First-principles data

When tetragonal zinc manganite (ZnMn2O4) (#141) (temperature: 600 K) is calculated with r²SCAN+U, the κph is 8.8 W m-1 K-1, the lattice thermal conductivity κl in the absence of isotopic disorder is 8.8 W m-1 K-1, the lattice contribution to the thermal conductivity with 100 nm grains is 5.9 W m-1 K-1, the thermal diffusivity due to phonons is 2.5 mm²/s, the volumetric heat capacity at constant volume is 3.55 MJ/(m³ K) and the mode-heat-capacity-weighted average anharmonic linewidth as a percentage of frequency is 3.1.

We ran r²SCAN+rVV10 shifted to the HSE06 gap on monoclinic C8H4MnO4 (#13) and found that its long-wavelength refractive index is 1.81, its ε∞ is 3.28, its optical constant n at 589 nm is 1.86, its long-wavelength refractive-index anisotropy is 0.352, its birefringence Δn at 589 nm is 0.396 and its Abbe value is 20.

We ran r2SCAN on tetragonal Ag4 Al4 Ba1 (#137) and found that its real part of the relative permittivity at 633 nm is -4.4 and its imaginary part of the relative permittivity at 633 nm is 24.

We ran r²SCAN+rVV10 on rhombohedral As1 S3 Te3 Y8 (#166) and found that its normalized first moment of the occupied Te 5s projected density of states about EF is -12.56 eV, its Te 5p orbital occupancy per atom is 4.5, its normalized first moment of the occupied Te 5p projected density of states about EF is -4.15 eV, its S 3p orbital occupancy per atom is 4.6 and its normalized first moment of the occupied S 3p projected density of states about EF is -5.58 eV.

We ran r2SCAN on trigonal Fe7 Ni2 (#164) and found that its max. atomic moment is 3.02 μ_B, its magnetic polarization J is 2.38 T, its absolute DOS spin polarization at EF is 52 % and its energetic preference for ferromagnetism over the lowest-lying alternative ordering is 119 meV per magnetic atom.

We ran LDA on rhombohedral selenium (#148) and found that its lowest zone-center optical phonon frequency (negative if imaginary) is 98.09 cm⁻¹.

When orthorhombic Al5 As3 Se3 (#25) is calculated with r²SCAN shifted to the HSE06 gap, the calculated energy difference ΔE (absorption onset minus band gap) is 1.05 eV, the direct absorption edge (α = 10 μm⁻¹) is 3.89 eV, the direct optical absorption coefficient α at λ = 589 nm is 0.0086 per μm and the ideal PCE at 0.5 μm absorber thickness (direct transitions only) is 3.9 %.

When monoclinic Mo3 Nb2 Se10 (#8) (at p = 1 GPa) is calculated with rVV10 (remark: doubtful: the average over energy may be far from the value at the Fermi level itself, and can even change the other way), the density of states N(E) averaged over approximately EF ± 0.4 eV is 0.343 states/eV per atom.

We ran HSE06 on tetragonal Ag1 As1 In2 Te2 (#119) and found that its ε∞ is 9.92, its refraction index is 3.15, its optical birefringence is 0.004, its below-bandgap Fresnel reflectance is 0.268 and its electronic contribution to the polarizability is 33.8 Å³ per formula unit.

When tetragonal C4 Hg1 N4 Se4 Zn1 (#82) is calculated with r2SCAN, the nearest-neighbour bond length d(C–N) is 1.16 Å, the nearest-neighbour bond length d(C–Se) is 1.79 Å, the nearest-neighbour bond length d(Zn–N) is 1.94 Å and the nearest-neighbour bond length d(Hg–Se) is 2.70 Å.

We ran r²SCAN+rVV10 on a self-localized electron in rhombohedral Lu1 Te2 Tl1 (#166) (remark: no self-trapped carrier was found) and found that its self-trapping energy is 0.00 eV.

When tetragonal Cr2 Ni1 Ru1 (#139) is calculated with r2SCAN, the CIELAB lightness L* is 83, the a* coordinate in CIELAB color space is -1, the CIELAB b* (+ yellow, − blue) is 2 and the chroma C* is 3.

We ran HSE06 on tetragonal Bi1 K1 O6 Zr2 (#99) and found that its atomic volume is 14.5 Å3/atom.

When monoclinic Al2 Mg1 Se2 Te2 (#5) is calculated with r²SCAN+rVV10, the formation enthalpy is -0.91 eV per atom.

When monoclinic As2 B1 Rb3 (#15) is calculated with r2SCAN, the lowest zone-center optical phonon frequency (negative if imaginary) is 43.24 cm⁻¹.

We ran r2SCAN on NiZn2In (Cmcm) and found that its interband part of Im ε(ω) at a photon energy of 0.5 eV is 59, its interband part of Im ε(ω) at a photon energy of 0.75 eV is 57, its interband part of Im ε(ω) at a photon energy of 1 eV is 33, its interband part of Im ε(ω) at a photon energy of 1.25 eV is 33, its interband part of Im ε(ω) at a photon energy of 1.5 eV is 32 and its interband part of Im ε(ω) at a photon energy of 2 eV is 25.